Crystal & Space group & Method & Result & lab value \\
\hline
Tl$_2$MgI$_2$Cl$_2$ & I4/mmm, no. 139 & r2SCAN+rVV10 & calculated density 5.81 g cm⁻³; decomposition energy ΔE$_d$ (compound minus competing phases) 30 meV atom⁻¹; energy of cohesion 3.06 eV atom⁻¹ & - \\
LuCo3B2 & P6/mmm & r2SCAN+rVV10 & calculated density 9.98 g cm⁻³; decomposition energy ΔE$_d$ (compound minus competing phases) 3 meV atom⁻¹; energy of cohesion 5.82 eV atom⁻¹; DOS at the Fermi level 0.34 per eV per atom & - \\
Li-Pt compound Li$_3$Pt & P6$_3$/mmc, no. 194 & DFT (r2SCAN) & calculated density 6.38 g cm⁻³; decomposition energy ΔE$_d$ (compound minus competing phases) 44 meV atom⁻¹; energy of cohesion 3.00 eV atom⁻¹; DOS at the Fermi level 0.21 per eV per atom & - \\
delafossite YCuO2 & R-3m & DFT (PBEsol) & calculated density 5.087 g cm⁻³; nearest-neighbor distance averaged over all atoms 1.920 Å; lattice parameter a 3.512 Å; unit-cell parameter c 16.91 Å; mean bond length between the Y site and its 6 nearest neighbours 2.267 Å & a = 3.533, c = 17.136 Å (delafossite) \\
Cs4PtAu3 & C2/m & r2SCAN+rVV10 & calculated density 7.30 g cm⁻³; decomposition energy ΔE$_d$ (compound minus competing phases) 15 meV atom⁻¹; energy of cohesion 2.86 eV atom⁻¹; DOS at the Fermi level 0.37 per eV per atom & - \\
magnesium chromium fluoride MgCrF$_6$ & R$\bar{3}$, no. 148 & r2SCAN+U & calculated density 3.29 g cm⁻³; decomposition energy ΔE$_d$ (compound minus competing phases) -50 meV atom⁻¹ & - \\
rubidium lithium iridium fluoride Rb$_2$LiIrF$_6$ & Fm$\bar{3}$m, no. 225 & DFT (r2SCAN) & calculated density 5.74 g cm⁻³; energy of cohesion 4.10 eV atom⁻¹ & - \\
zirconium beryllium silicide ZrBeSi$_2$ & P4/nmm, no. 129 & DFT (PBE) & calculated density 4.42 g cm⁻³; decomposition energy ΔE$_d$ (compound minus competing phases) 72 meV atom⁻¹; energy of cohesion 5.25 eV atom⁻¹; DOS at the Fermi level 0.14 per eV per atom & - \\
PbI$_2$ (lead(II) iodide) & Fm$\bar{3}$m, no. 225 & r2SCAN+rVV10 & calculated density 6.31 g cm⁻³; energy of cohesion 2.62 eV atom⁻¹ & PbI2 (P-3m1): density 6.2 g/cm³ (300 K), cohesive energy 1.97 eV per atom \\
cadmium protactinium oxide CdPa$_2$O$_6$ & Immm, no. 71 & r2SCAN+U & calculated density 9.54 g cm⁻³ & - \\
cesium tantalum sulfide Cs$_3$TaS$_4$ & I$\bar{4}$3m, no. 217 & r2SCAN+rVV10 & calculated density 4.06 g cm⁻³; decomposition energy ΔE$_d$ (compound minus competing phases) 69 meV atom⁻¹; energy of cohesion 4.35 eV atom⁻¹ & - \\
GdHTe & P6$_3$/mmc, no. 194 & DFT (r2SCAN) & calculated density 7.81 g cm⁻³; decomposition energy ΔE$_d$ (compound minus competing phases) 36 meV atom⁻¹; energy of cohesion 4.17 eV atom⁻¹ & - \\
manganese iron boride Mn$_2$FeB$_4$ & Immm, no. 71 & DFT (r2SCAN) & calculated density 6.05 g cm⁻³; decomposition energy ΔE$_d$ (compound minus competing phases) 89 meV atom⁻¹; energy of cohesion 5.40 eV atom⁻¹; DOS at the Fermi level 0.34 per eV per atom & - \\
B2 YAu & Pm-3m & DFT (r2SCAN) & calculated density 10.30 g cm⁻³; decomposition energy ΔE$_d$ (compound minus competing phases) 41 meV atom⁻¹; energy of cohesion 4.69 eV atom⁻¹; DOS at the Fermi level 0.51 per eV per atom & - \\
scandium aluminum nitride Sc$_3$AlN$_4$ & Cmmm, no. 65 & DFT (r2SCAN) & calculated density 4.25 g cm⁻³; decomposition energy ΔE$_d$ (compound minus competing phases) 142 meV atom⁻¹; energy of cohesion 6.25 eV atom⁻¹ & - \\
AgBi5Te8 & C2/m & r2SCAN+rVV10 & calculated density 7.62 g cm⁻³; decomposition energy ΔE$_d$ (compound minus competing phases) 31 meV atom⁻¹; energy of cohesion 2.78 eV atom⁻¹ & - \\